Simulation summary

[PBEsol, with independent particles] La2Ru2Si2C in C2/m, gap: HSE06: thickness for an optical density of 3 at 193 nm = 52 nm, film's refractive index n at 193 nm = 1.75, film's extinction coefficient k at 193 nm = 2.07